First-principles data

the GaSb/In<sub>0.4375</sub>Ga<sub>0.5625</sub>As<sub>0.125</sub>Sb<sub>0.875</sub> heterojunction (substrate: GaSb(110)) was studied in HSE06+SOC, where its conduction band offset E<sub>c</sub>(In<sub>0.4375</sub>Ga<sub>0.5625</sub>As<sub>0.125</sub>Sb<sub>0.875</sub>) − E<sub>c</sub>(GaSb) equals -0.212 eV and its computed energy gap of GaSb equals 0.593 eV.
the ZnS<sub>1−x</sub>Te<sub>x</sub> (x = 0.375)/MgS heterojunction (substrate: ZnSe(001)) was studied in HSE06+SOC, where its conduction band offset E<sub>c</sub>(MgS) − E<sub>c</sub>(ZnS<sub>0.625</sub>Te<sub>0.375</sub>) equals 0.412 eV, its valence band offset E<sub>v</sub>(ZnS<sub>0.625</sub>Te<sub>0.375</sub>) − E<sub>v</sub>(MgS) equals 2.096 eV, its computed energy gap of ZnS<sub>0.625</sub>Te<sub>0.375</sub> equals 2.031 eV and its computed energy gap of MgS equals 4.539 eV.
Within HSE06+SOC, the ZnS<sub>0.0625</sub>Se<sub>0.875</sub>Te<sub>0.0625</sub>/ZnSe heterojunction (substrate: GaAs(001)) is found to have a conduction band offset E<sub>c</sub>(ZnSe) − E<sub>c</sub>(ZnS<sub>0.0625</sub>Se<sub>0.875</sub>Te<sub>0.0625</sub>) of -0.007 eV, a valence band offset E<sub>v</sub>(ZnS<sub>0.0625</sub>Se<sub>0.875</sub>Te<sub>0.0625</sub>) − E<sub>v</sub>(ZnSe) of 0.117 eV, a computed energy gap of ZnS<sub>0.0625</sub>Se<sub>0.875</sub>Te<sub>0.0625</sub> of 2.209 eV and a computed energy gap of ZnSe of 2.318 eV.
Within HSE06+SOC, In0.5Ga0.5As0.5625P0.4375/Al0.875Ga0.125As on GaAs(001) is found to have a conduction band offset E<sub>c</sub>(Al<sub>0.875</sub>Ga<sub>0.125</sub>As) − E<sub>c</sub>(In<sub>0.5</sub>Ga<sub>0.5</sub>As<sub>0.5625</sub>P<sub>0.4375</sub>) of 0.320 eV, a valence band offset E<sub>v</sub>(In<sub>0.5</sub>Ga<sub>0.5</sub>As<sub>0.5625</sub>P<sub>0.4375</sub>) − E<sub>v</sub>(Al<sub>0.875</sub>Ga<sub>0.125</sub>As) of 0.383 eV, a computed energy gap of In<sub>0.5</sub>Ga<sub>0.5</sub>As<sub>0.5625</sub>P<sub>0.4375</sub> of 1.26 eV and a computed energy gap of Al<sub>0.875</sub>Ga<sub>0.125</sub>As of 1.96 eV.